Computed values

orthorhombic ZrSiSb (Pnma, orthorhombic) by r²SCAN -> E_f -0.59 eV atom⁻¹
hexagonal MoBa3N3 (P63/m, hexagonal) by r²SCAN+rVV10 -> E_f -0.95 eV atom⁻¹
hexagonal AlLaSi (P-6m2, hexagonal) by optB88-vdW -> E_f -0.67 eV atom⁻¹
triclinic MnK3O3 (P-1, triclinic) by r²SCAN -> E_f -1.72 eV atom⁻¹
orthorhombic GaFeO3 by r²SCAN -> E_f -1.87 eV atom⁻¹
cubic Ni4MnPr (F-43m, cubic) by r²SCAN -> E_f -0.20 eV atom⁻¹
trigonal NiMn2SrP2 (P-3m1, trigonal) by r²SCAN -> E_f -0.69 eV atom⁻¹
orthorhombic NbK3Se4 (Cmc21, orthorhombic) by GGA-PBE -> E_f -1.12 eV atom⁻¹
tetragonal NbBa2TlO6 (P4mm, tetragonal) by HSE -> E_f -2.40 eV atom⁻¹
Heusler GaCu2Sc (Fm-3m, cubic) by r²SCAN -> E_f -0.40 eV atom⁻¹
orthorhombic MgLi4Se3 (Imm2, orthorhombic) by HSE -> E_f -1.38 eV atom⁻¹
SrCdAsH (P4/nmm) by r²SCAN -> E_f -0.73 eV atom⁻¹